Calculated properties

## Ba2ZnSi2O7 (space group C2/c)
PBE results
volume of the unit cell (Z = 4): 735.8 Å³

## TiWN (space group P4/nmm)
PBEsol results
volume of the unit cell (6 atoms): 70.24 Å³
volume per atom: 11.71 Å³

## PbSnS2 (space group P2_1/m)
r2SCAN+rVV10 results
volume of the unit cell: 202.7 Å³
number of atoms in the cell: 8

## ordered Ge0.9Sn0.1 (space group I-4)
r2SCAN results
volume of the unit cell (20 atoms): 479.1 Å³
volume per atom: 23.96 Å³

## MgLaPd (space group P-62m)
PBEsol results
volume of the unit cell: 208.2 Å³
number of atoms in the cell: 9

## HfSnSi2O8 (space group I-4m2)
PBE results
volume of the unit cell: 264.4 Å³
number of atoms in the cell: 24
volume per atom: 11.02 Å³

## Cu11Mg2BeInSn5Te20 (space group I-4)
r2SCAN+rVV10 results
volume of the unit cell: 2288 Å³
number of atoms in the cell: 80

## Fe3Co3Ni2 (space group Fmmm)
SevenNet-l3i5 (machine-learned potential) results
volume of the unit cell (32 atoms): 357.3 Å³

## CsNaSn2Se5 (space group Cc)
r2SCAN+rVV10 results
volume of the unit cell: 1111 Å³
number of atoms in the cell: 36
volume per atom: 30.86 Å³

## molybdenum(IV) oxide (space group Pnma)
r2SCAN results
volume of the unit cell (36 atoms): 387.7 Å³

## Sn3S2Se4 (space group P-3m1)
LDA results
volume of the unit cell: 212.1 Å³
number of formula units Z: 1

## Na2ZnSe2 (space group Ibam)
HSE06 results
volume of the unit cell (20 atoms): 480.2 Å³

## In2Hf2O7 (space group C2/m)
SevenNet-l3i5+D3(BJ) (machine-learned potential) results
volume of the unit cell (22 atoms): 336.1 Å³

## double perovskite Sr2MgReO6
r2SCAN results
volume of the unit cell: 244.8 Å³
number of formula units Z: 2
volume per atom: 12.24 Å³

## LaPt3P (space group P4/nmm)
r2SCAN results
volume of the unit cell (Z = 2): 184.7 Å³
volume per atom: 18.47 Å³

## K3MoO3(PO4) (space group C2/m)
r2SCAN results
volume of the unit cell: 737.8 Å³
number of formula units Z: 4